First-principles data

C6H18F4GeP2 (P21/c) / r2SCAN+rVV10 / mean atoms-in-molecules (AIM) basin volume for Ge 7.3 Å3 / mean atoms-in-molecules (AIM) basin volume for C 12.8 Å3 / mean atoms-in-molecules (AIM) basin volume for P 10.2 Å3 / mean atoms-in-molecules (AIM) basin volume for H 6.4 Å3 / mean atoms-in-molecules (AIM) basin volume for F 15.9 Å3
GaAl2Te3 (C2/m, #12) / r2SCAN+rVV10 / electric field gradient V_zz at Ga -7.94 ×10²¹ V/m² / η of the EFG at Ga 0.10 / absolute value of the nuclear quadrupole coupling constant of gallium 32.8 MHz / highest zero-field quadrupole resonance frequency of the Ga nuclei 16.4 MHz
fluorite-type SrCl2 (Fm-3m, #225) / PBE+D3 / compression modulus 37 GPa; vs expt.: bulk modulus 34.3 GPa
Zr2Pt3Au3 (R32) / r2SCAN / average interband contribution to Im(ε) in the 800–2500 nm range 29
stannite Cu2CdSnTe4 / HSE06+SOC / intrinsic S at 300 K -298 μV K⁻¹ / intrinsic S at 600 K -172 μV K⁻¹ / intrinsic S at 900 K -108 μV K⁻¹
CaBePu2N4 (Cmcm) / r2SCAN / 6d-projected electron count per Pu site in the occupied bands 1.7 / barycentre of the filled part of the Pu 6d band referenced to the Fermi energy -3.74 eV / 5f-projected electron count per Pu site in the occupied bands 5.0 / barycentre of the filled part of the Pu 5f band referenced to the Fermi energy -1.53 eV / 2p-projected electron count per N site in the occupied bands 4.0 / barycentre of the filled part of the N 2p band referenced to the Fermi energy -3.28 eV
Zr5Co4Pt (P4/mmm, #123) / r2SCAN / shear modulus G 52.8 GPa / elastic modulus 141 GPa / lateral contraction ratio ν 0.33 / calculated density 8.66 g/cm3 / bulk modulus (K) 139 GPa / elastic anisotropy index Aᵁ 0.11
Cd3AsI3 (Pm, #6) / HSE06 / computed widest band gap in the vicinity of the Fermi level 1.786 eV / computed E_LUMO − E_HOMO 1.786 eV
Sc6WO12 (R-3, #148), H at an interstitial site, growth conditions most conducive to defect formation / r2SCAN with HSE06 band edges / charge-state +1 formation energy (E_F at the VB maximum) -1.95 eV / charge-state 0 formation energy (E_F at the VB maximum) 1.73 eV / charge-state -1 formation energy (E_F at the VB maximum) 5.44 eV
NpBr6Cl (C2/m, #12) / r2SCAN+rVV10 shifted to the HSE06 gap / refractive index extrapolated to infinite wavelength 2.09 / high-frequency dielectric constant 4.39 / index of refraction n for 589 nm light 2.53 / long-wavelength Δn 0.088 / optical anisotropy Δn (589 nm) 0.177 / threshold energy for direct absorption of 1 per micrometer 1.88 eV
ordered Cd0.25Zn0.75Se (P-4m2, #115) / r2SCAN+rVV10 / mean atoms-in-molecules (AIM) basin volume for Cd 21.4 Å3 / mean atoms-in-molecules (AIM) basin volume for Zn 14.7 Å3 / mean atoms-in-molecules (AIM) basin volume for Se 31.3 Å3
K2CdZn2S4 (C2/m, #12) / r2SCAN / Bader partial charge averaged over K sites 0.83 e / Bader partial charge averaged over Cd sites 0.97 e / Bader partial charge averaged over Zn sites 0.92 e / Bader partial charge averaged over S sites -1.12 e
BaCdOTe (P6_3mc, #186) / HSE06+D3 / cell volume per atom 27 Å^3/atom
BaGaPO (P3m1) / TM / effective mass of electrons 0.30 m0
ScPt4ZnGa2 (P4/mmm, #123) / r2SCAN / reflectance at a wavelength of 450 nm 48 % / reflectance at a wavelength of 550 nm 51 % / reflectance at a wavelength of 633 nm 53 % / reflectance at a wavelength of 650 nm 55 %
high-pressure clinoenstatite (MgSiO3) / r2SCAN / density of states effective mass for electrons 0.43 m0 / effective density of states at the conduction band edge at 300 K 7e+18 cm^-3 / energy separation to the next conduction band 3.11 eV / hole effective mass 2.7 m0 / hole density-of-states effective mass 5.2 m0 / effective DOS N_v (T = 300 K) 3e+20 cm^-3